- Cu$_2$Na (space group Fd$\bar{3}$m): DFT-LDA unit cell volume (24 atoms) 344.4 Å³
- Zn$_2$SrSb$_2$ (space group P$\bar{3}$m1): RPBE+SOC cell volume V (Z = 1) 145.1 Å³